Calculated properties

Task: estimate the r2SCAN meta-GGA result for orthorhombic CuPtSbSe3 (space group P2_12_12_1).
Answer: field gradient Vzz (Cu) 2.61 ×10²¹ V/m², field gradient's asymmetry (Cu) 0.31, quadrupole coupling size (Cu) 13.9 MHz, highest NQR line (Cu) 7.05 MHz, field gradient Vzz (Sb) -16.8 ×10²¹ V/m² and field gradient's asymmetry (Sb) 0.68